1. Ir3Te4S2 (space group C2/m, no. 12): r2SCAN T_vis of a 10 nm film 26 %, width of the photon-energy range with hyperbolic dispersion 0.12 eV, avg. Im ε_inter for λ from 800 to 2500 nm 13
2. YNiRuGe2 (space group I-4m2, no. 119): r2SCAN T_vis of a 10 nm film 37 %, width of the photon-energy range with hyperbolic dispersion 0.00 eV, avg. Im ε_inter for λ from 800 to 2500 nm 29
3. Ba2Au2Ga (space group C2/m, no. 12): r2SCAN T_vis of a 10 nm film 45 %, width of the photon-energy range with hyperbolic dispersion 0.00 eV, avg. Im ε_inter for λ from 800 to 2500 nm 35
4. SrTaTeO6 (space group P-31c, no. 163): r2SCAN T_vis of a 10 nm film 78 %, width of the photon-energy range with hyperbolic dispersion 0.41 eV, avg. Im ε_inter for λ from 800 to 2500 nm 0.00
5. MgZrAs2 (space group R-3m, no. 166): r2SCAN T_vis of a 10 nm film 48 %, width of the photon-energy range with hyperbolic dispersion 0.00 eV, avg. Im ε_inter for λ from 800 to 2500 nm 11
6. ZrTi3N4 (space group Cmmm, no. 65): r2SCAN T_vis of a 10 nm film 71 %, width of the photon-energy range with hyperbolic dispersion 0.00 eV, avg. Im ε_inter for λ from 800 to 2500 nm 8.2
7. LiZr3Se6 (space group P-3m1): r²SCAN+rVV10 T_vis of a 10 nm film 33 %, width of the photon-energy range with hyperbolic dispersion 0.25 eV, avg. Im ε_inter for λ from 800 to 2500 nm 0.50
8. Y5ScSe6 (space group C2/m, no. 12): r2SCAN T_vis of a 10 nm film 76 %, width of the photon-energy range with hyperbolic dispersion 0.00 eV, avg. Im ε_inter for λ from 800 to 2500 nm 3.7
9. Sr2Sn2As2P (space group C2/m, no. 12): r²SCAN+rVV10 T_vis of a 10 nm film 42 %, width of the photon-energy range with hyperbolic dispersion 0.34 eV, avg. Im ε_inter for λ from 800 to 2500 nm 4.1
10. Mg4AuGa (space group R-3m, no. 166): r2SCAN T_vis of a 10 nm film 49 %, width of the photon-energy range with hyperbolic dispersion 0.00 eV, avg. Im ε_inter for λ from 800 to 2500 nm 41